Simulation summary

compound; symmetry; system; theory; remark; result
Ba4Mg3Au2; C2/m; -; r2SCAN; -; heat of formation -0.4 eV atom⁻¹
cobalt iron gold oxide (Co2FeAu3O6); C2/m; temperature: 300; HSE06; -; "τ_4ph⁻¹/τ_tot⁻¹ for heat-carrying phonons at T = 300 K (HSE06, Boltzmann equation) 12.3 %; cutoff MFP giving half of the total lattice thermal conductivity at 300 K by the BTE with the HSE06 hybrid functional 80.1 nm"
Pd6AgGa; P4/mmm; -; r2SCAN; -; "electron occupation of the 4d subshell per palladium atom 9.3; barycentre of the filled part of the Pd 4d band referenced to the Fermi energy -2.52 eV; electron occupation of the 4d subshell per silver atom 9.8; barycentre of the filled part of the Ag 4d band referenced to the Fermi energy -4.42 eV; electron occupation of the 4s subshell per gallium atom 1.2; barycentre of the filled part of the Ga 4s band referenced to the Fermi energy -7.00 eV"
Cu2ZnSiTe3S; P1; (011) surface; r2SCAN; -; surface energy σ 0.4 J/m²
Ca4SmO(BO3)3; Cm; -; r2SCAN; -; "frequency of the strongest Raman-active phonon 937 cm^-1; percentage share of the strongest Raman line in the spectrum's area 13; Raman efficiency of the strongest peak 11 ×10⁻⁹ per cm per sr; total Raman scattering efficiency S 84 ×10⁻⁹ per cm per sr; directionally averaged high-frequency permittivity 3.04"
Eu4Sb2O; I4/mmm; -; r2SCAN+rVV10; -; "minimum europium–oxygen bond distance d_min 2.42 Å; minimum europium–antimony bond distance d_min 3.27 Å"
Fr4HgP2; R-3m; -; r2SCAN+rVV10 shifted to the HSE06 gap; -; "computed offset of the absorption onset above the band gap 1.09 eV; threshold energy for direct absorption of 10 per micrometer 2.33 eV; linear absorption coefficient (direct transitions, 589 nm) 3.2 per μm; η_max of an ideal 0.5 μm thick solar cell (direct transitions only) 9.6 %"
DyNiBi; F-43m; Te on Bi's site, in the growth that favours it most; r2SCAN with HSE06 band edges; -; midgap formation energy 0.55 eV
Ag7Te3Se; Cm; -; r2SCAN+rVV10; -; magnetic moment per atom 0.0 μB per atom
BaGeO3; P212121; -; r2SCAN; -; volume 17 Å³/atom
Fe3GeC; C2/c; -; r2SCAN; metallic, and in good metals electrons carry most of the heat; "B/G 2.61; longitudinal sound velocity 5.55 km s⁻¹; shear-wave speed c_s 2.80 km s⁻¹; Debye sound velocity v_D 3.14 km s⁻¹; Debye temperature θ_D 417 K; κ_L,min 1.2 W/m·K"
potassium sodium indium arsenide (K2NaInAs2); Ibam; -; r2SCAN+rVV10; -; "vibrational free energy at 50 K 22 meV/atom; vibrational free energy at 100 K 17 meV/atom; vibrational free energy at 200 K -8 meV/atom; vibrational free energy at 298 K -45 meV/atom; vibrational free energy at 600 K -200 meV/atom; vibrational free energy at 1000 K -467 meV/atom"
NiAu2GaO6; C2/c; at 600 K; r2SCAN+U; -; "median mean free path of heat-carrying phonons 32 nm; median velocity of the phonons responsible for heat conduction 2.9 km s⁻¹; τ_median of heat-conducting phonons 9.5 ps"
spinel ZnIn2O4; Fd-3m; (100) surface; r2SCAN; -; surface energy σ 1.1 J/m²
BeI2; I41/acd; -; optB88-vdW; -; computed smallest direct band-gap energy E_g,dir 3.97 eV
AgAu2Al intermetallic; Cm; -; HSE06; -; "N(E) within ~0.2 eV of E_F 0.186 states/eV per atom; average Fermi velocity 11.39 10⁵ m/s"
junction between ZnSe and GaAs1−xPx (x = 0.1875) grown on Ge(110); -; -; HSE06+SOC; this method failed a lab check: barrier for electrons; conduction band offset ΔE_c (positive if lower in ZnSe) 0.008 eV
palladium vanadium sulfide (PdVS2); R-3m; -; r2SCAN; -; "real part of the dielectric function at 633 nm 2.9; Im(ε) at 633 nm 14"
potassium manganese antimonide (KMnSb); P4/nmm; -; r2SCAN+rVV10; -; "electron DOS mass m_de 3.5 m_0; N_c at 300 K 1.6e+20 cm⁻³; energy offset of the next same-spin conduction band 0.00 eV; hole effective mass 0.77 m_0; DOS effective mass m*_DOS (holes) 3.6 m_0; valence band effective density of states N_v at 300 K 1.7e+20 cm⁻³"
sodium lithium lead sulfide (NaLiPb2S3); Cm; -; HSE06; -; computed E_gap 1.8 eV
cobalt rhodium germanide (CoRhGe2); Pmc21; -; r2SCAN; -; volume 14 Å³/atom
ZrO2 covered by largely disordered Rh3Y, with 7 interfacial O atoms per nm²; -; -; r2SCAN with HSE06 band edges; "a learned potential made the glass; doubtful"; p-type barrier height 3.072 eV
GeSiO4; I-4; electrons; r2SCAN+SOC; -; "thermoelectric power at 300 K and a carrier density of 1e+18 cm⁻³ -413 μV K⁻¹; thermoelectric power at 300 K and a carrier density of 1e+19 cm⁻³ -222 μV K⁻¹; thermoelectric power at 300 K and a carrier density of 1e+20 cm⁻³ -73 μV K⁻¹"
aluminium nitride; -; (Ca_{Al}–S_{N}) defect complex; HSE06; shallow levels aren't counted; "highest stable charge state 2 e; most negative stable charge state 0 e"